Computed values

BiGaBa6Sb (P-6); PET-MAD-S 1.6 (machine-learned potential); volume of the conventional unit cell 385.2 Å³; number of formula units Z 1; volume per atom 42.80 Å³
Al5CuCoSc (I4mm); PBEsol; volume of the conventional unit cell 233.1 Å³; number of formula units Z 2